Computed values

Compound; Symmetry; Functional; Remark; Result
AlGaAu₂Y; P4/nmm; GGA-PBEsol; -; unit-cell volume (Z = 2) 193.2 Å³
CoFe₃Tl₄O₈; P2; PBE+U; -; "unit-cell volume (16 atoms) 221.4 Å³; volume per atom 13.84 Å³"
Nb₃TaHf₂N₆; R32; SevenNet-l3i5 (machine-learned potential); -; "unit-cell volume (hexagonal axes) 402.5 Å³; number of formula units Z 3"
In₂Li₂SiS₆; Cc; r²SCAN; -; "unit-cell volume 983.4 Å³; number of formula units Z 4"
calcite-type CdCO₃; -; B3LYP; -; unit-cell volume (hexagonal axes, 30 atoms) 357.9 Å³
ScCdAgSe₃; Cm; r²SCAN+D3(BJ)-ATM; -; "unit-cell volume 332.4 Å³; number of atoms in the cell 12"
Ag₈VTi₅; Cmmm; GGA-PBEsol; not the ground state; unit-cell volume (28 atoms) 456.3 Å³
ZrAgSn; P63mc; GGA-PBEsol; -; unit-cell volume (Z = 2) 120.6 Å³
MnFe2GaN; C2/m; r²SCAN; -; "unit-cell volume 115.2 Å³; number of formula units Z 2"
ZnSb2; P21/c; r²SCAN+rVV10; -; "unit-cell volume 733.0 Å³; number of atoms in the cell 24"
NbLuSr₂O₆; C2/m; r²SCAN; -; unit-cell volume (Z = 2) 277.5 Å³
Zn₄HgAs₃; P4/mmm; GGA-PBEsol; -; "unit-cell volume 161.3 Å³; number of atoms in the cell 8"
TaPO; P21/c; MACE-MPA-0 (machine-learned potential); -; "unit-cell volume (12 atoms) 172.8 Å³; volume per atom 14.40 Å³"
Mo₅TaCdY₉O₃₂; P2; GGA-PBEsol; -; unit-cell volume (48 atoms) 594.2 Å³
ZnMg₂Te₃; Cc; HSE; -; "unit-cell volume 771.3 Å³; number of formula units Z 4"
Ti6Ga2O; Fm-3m; MS1; -; unit-cell volume (Z = 4) 537.9 Å³